crystal & symmetry & theory & average net Bader charge per Li atom [e] & average net Bader charge per Cd atom [e] & average net Bader charge per Si atom [e] & average net Bader charge per O atom [e] \\
\hline
Li$_{2}$CdSiO$_{4}$ & Pnma, No. 62 & DFT-r2SCAN & 0.90 & 1.28 & 3.30 & -1.59 \\